| crystal | symmetry | method | result |
|---|---|---|---|
| Sc2O2S (scandium oxysulfide) | C2/c | DFT-PBEsol | volume of the unit cell 272.4 Å³; number of atoms in the cell 20 |
| Nb2MoGe6 | C222 | PET-OMat-S (machine-learned potential) | volume of the unit cell 290.9 Å³; number of formula units Z 2 |
| Fe2PdSi2 | C2/m | DFT-r2SCAN | unit cell volume (10 atoms) 135.1 Å³ |
| BaSeS | Cc | PET-OMat-S (machine-learned potential) | cell volume V (12 atoms) 391.0 Å³ |
| Li5Mn4Ga5CrTe15 | Cm | DFT-r2SCAN | volume of the unit cell (60 atoms) 1819 Å³ |
| MgAg2Zn | Fm-3m | DFT-PBEsol | cell volume 259.5 Å³; number of atoms in the cell 16 |
| La2Th3P5 | I4/mmm | DFT-r2SCAN | conventional cell volume 522.6 Å³; number of formula units Z 2 |
| Nb2O5 (niobium pentoxide) | Pbam | rev-vdW-DF2 | conventional cell volume (14 atoms) 173.9 Å³; volume per atom 12.42 Å³ |